First-principles data

ZrSiS(001) on Ru(0001) by r²SCAN+rVV10 => ideal work of separation (W_sep) 2.20 J/m², closest atomic contact across the interface 2.29 Å, CPD -0.288 eV
Sr-terminated SrZrO3(101)/Cu(111) interface by r²SCAN+rVV10 (remark: this method failed a lab check: a work of adhesion's change between two substrates) => separation work 0.98 J/m², work of adhesion W_ad (at most 2γ_metal) 0.98 J/m², contact angle θ 118 deg
Mo(100) on monoclinic Al2O3(100) by r²SCAN+rVV10 (remark: this method failed a lab check: work of separation) => ideal work of separation (W_sep) 1.23 J/m²
CsAgO(110) on cubic ZrO2(111) by r²SCAN+rVV10 => ideal work of separation (W_sep) 0.370 J/m², closest atomic contact across the interface 3.13 Å, interface dipole potential step ΔV -1.19 eV
Bi2O2Se(101) on SbI3(0001) by r²SCAN+rVV10 => ideal work of separation (W_sep) 0.242 J/m², closest atomic contact across the interface 3.39 Å, interface dipole potential step ΔV 0.00498 eV
AuZn(111) on Bi4Se3(0001) by r²SCAN+rVV10 => ideal work of separation (W_sep) 0.989 J/m², closest atomic contact across the interface 2.80 Å, CPD 0.242 eV
AlB2-type YSi2(11-20) on PtCoO2(01-12) by r²SCAN+rVV10 => ideal work of separation (W_sep) 2.29 J/m², closest atomic contact across the interface 1.75 Å, CPD -1.28 eV
YB6(111) on V3Ge(111) by r²SCAN+rVV10 => ideal work of separation (W_sep) 3.11 J/m², closest atomic contact across the interface 2.00 Å, CPD 0.25 eV
AlInP2(100) [zincblende (110)] on BAsO4(100), fit 2 by r²SCAN+rVV10 => ideal work of separation (W_sep) 0.750 J/m², closest atomic contact across the interface 1.61 Å, interface dipole potential step ΔV -0.797 eV
ZnF2(100)/Ag(111) interface by r²SCAN+rVV10 (remark: this method failed a lab check: a work of adhesion's change between two substrates) => separation work 0.48 J/m², work of adhesion W_ad (at most 2γ_metal) 0.48 J/m², contact angle θ 128 deg
Mg(0001) on ZnGeP2(100), fit 3 by r²SCAN+rVV10 (remark: this method failed a lab check: work of separation) => ideal work of separation (W_sep) 1.15 J/m²
I-42d ZnSnAs2(110) on I-42d CuInSe2(110) by r²SCAN+rVV10 => ideal work of separation (W_sep) 1.33 J/m², closest atomic contact across the interface 2.34 Å, interface dipole potential step ΔV -0.0819 eV
Al(100) on AgIn5Se8(001) by r²SCAN+rVV10 (remark: this method failed a lab check: work of separation) => ideal work of separation (W_sep) 0.59 J/m²
Pnma MoO3(100) on Pca21 PtGeSe(010) by r²SCAN+rVV10 => ideal work of separation (W_sep) 0.253 J/m², closest atomic contact across the interface 2.84 Å, interface dipole potential step ΔV 1.25 eV
ScSb(100) on MgSc2S4(110) by r²SCAN+rVV10 (remark: this method failed a lab check: work of separation) => ideal work of separation (W_sep) 0.69 J/m²
P-3m1 Ge2As2Te5(0001) on R-3m TlErS2(0001) by r²SCAN+rVV10 => ideal work of separation (W_sep) 0.247 J/m², closest atomic contact across the interface 3.72 Å, interface dipole potential step ΔV 0.134 eV
Sb2Te2Se(0001) on cubic CdS(111)A by r²SCAN+rVV10 => ideal work of separation (W_sep) 0.373 J/m², closest atomic contact across the interface 3.19 Å, interface dipole potential step ΔV -0.436 eV
AlF3(01-12) on Sr4As2O(001) by r²SCAN+rVV10 => ideal work of separation (W_sep) 0.63 J/m², closest atomic contact across the interface 2.41 Å, interface dipole potential step ΔV 0.67 eV
YGe(010) on CoSi2(111) by r²SCAN+rVV10 => ideal work of separation (W_sep) 2.37 J/m², closest atomic contact across the interface 2.40 Å, CPD -0.932 eV
GaGeTe(0001) on Bi2Se3(0001) by r²SCAN+rVV10 => ideal work of separation (W_sep) 0.277 J/m², closest atomic contact across the interface 3.83 Å
Nb(110) on BaNiO3(11-20) by r²SCAN+rVV10 (remark: this method failed a lab check: work of separation) => ideal work of separation (W_sep) 4.83 J/m²
ZnSe(110) on Si3Ge(112) [diamond structure (110)] by r²SCAN+rVV10 => ideal work of adhesion 1.87 J/m², minimum atom–atom separation across the interface 2.34 Å, interfacial dipole shift -0.32 eV
trigonal La2O3(0001) on SrAgP(0001) by r²SCAN+rVV10 => ideal work of separation (W_sep) 0.70 J/m², closest atomic contact across the interface 2.45 Å, interface dipole potential step ΔV 0.79 eV
O-terminated PdCoO2(0001)/Rh(001) interface by r²SCAN+rVV10 => separation work 3.19 J/m², work of adhesion W_ad (at most 2γ_metal) 3.19 J/m², contact angle θ 88 deg, metal–substrate distance 1.91 Å